Simulation summary

BaSrMnS3 [Cmcm] by r2SCAN+rVV10 => energy above hull 59 meV/atom, cohesive energy 4.80 eV/atom, density 3.90 g/cm³
Mn(PO<sub>4</sub>)F [P-1] by r2SCAN+U => energy above hull 31 meV/atom, density 3.59 g/cm³
BaSi<sub>7</sub>N<sub>10</sub> [Pc] by r2SCAN => energy above hull 0.0 meV/atom, cohesive energy 5.93 eV/atom, density 3.69 g/cm³
barium monouranate (BaUO<sub>4</sub>) [Pbcm] by r2SCAN => energy above hull 0.0 meV/atom, cohesive energy 6.59 eV/atom, density 7.49 g/cm³, formation energy with spin-orbit coupling -3.482 eV/atom [expt.: density 7.56 g/cm³ (orthorhombic, 298 K), formation enthalpy -1997.1 kJ/mol]